Calculated properties

* nickel trialuminide in C2/m: vdW-DF2 (remark: doubtful: it relaxed to a cell whose proportions differ from the given one's by over 8%) cell volume 119.5 Å³, number of formula units Z 2
* Zn2Cd3S2Te3 in Imm2: Stillinger-Weber (force field) cell volume 556.9 Å³, number of atoms in the cell 20, volume per atom 27.84 Å³
* AuSrAs in P63/mmc: PET-OMat-S (machine-learned potential) cell volume (6 atoms) 153.1 Å³
* In3Ir2Sc3 in P-62m: DFT-r2SCAN cell volume 158.2 Å³, number of atoms in the cell 8
* SnAu2Tm2 in P42/mnm: DFT-r2SCAN cell volume (Z = 4) 445.0 Å³
* RuMgAs in P-62m: TM cell volume 138.3 Å³, number of formula units Z 3
* Zr2SrCaO6 in P4/mmm: rigid-ion Morse (force field) cell volume 142.1 Å³, number of atoms in the cell 10
* ZnAgPdCa in R3m: DFT-PBEsol cell volume (hexagonal axes) 241.9 Å³, number of formula units Z 3
* alpha-LiSiON: r2SCAN+rVV10 cell volume (Z = 4) 155.0 Å³, volume per atom 9.690 Å³
* carbon in R-3m: rev-vdW-DF2 cell volume (hexagonal axes) 108.2 Å³, number of atoms in the cell 12
* Cu4Y3Si3Ge in Imm2: SevenNet-0 (machine-learned potential) cell volume (22 atoms) 375.6 Å³
* Co2Zr3Sc in Cmme: DFT-r2SCAN cell volume (24 atoms) 446.9 Å³, volume per atom 18.62 Å³
* FeK2IO6 in P-3m1: r2SCAN+U cell volume (10 atoms) 164.7 Å³
* AuAgZr2 in P4mm: DFT-r2SCAN cell volume (Z = 1) 79.72 Å³, volume per atom 19.93 Å³
* AlLa3O6 in R-3: SevenNet-0 (machine-learned potential) cell volume (hexagonal axes, 60 atoms) 930.5 Å³
* TiGeO4 in Pmn21: rigid-ion Morse (force field) cell volume 119.1 Å³, number of formula units Z 2
* Sc3RuCoGa4 in P-6: DFT-r2SCAN cell volume 147.0 Å³, number of atoms in the cell 9, volume per atom 16.33 Å³
* LaCr2Si2C in P4/mmm: DFT-r2SCAN cell volume (Z = 1) 89.94 Å³, volume per atom 14.99 Å³
* SnAs2Te4 in Cmcm: r2SCAN+rVV10 cell volume 817.6 Å³, number of atoms in the cell 28, volume per atom 29.20 Å³
* Hg2CdC3N6 in C2/m: SCAN+rVV10 cell volume (24 atoms) 327.6 Å³
* cesium acetylide in P-62m: DFT-r2SCAN cell volume (Z = 3) 383.0 Å³
* HfTi3O8 in I-42m: MACE-MPA-0 (machine-learned potential) cell volume 254.5 Å³, number of formula units Z 2
* HfBaSb2O8 in P-3m1: DFT-HSE06 cell volume 215.3 Å³, number of atoms in the cell 12
* Co3SbP4O16 in Pm: r2SCAN+U cell volume 275.5 Å³, number of formula units Z 1, volume per atom 11.48 Å³